Task: estimate the r²SCAN result for a (103) slab of cerium rhodium germanide (CeRh₂Ge₂) (space group I4/mmm) (terminated by Rh over Ge).
Answer: outer atoms move out from slab middle (Rh) -0.57 Å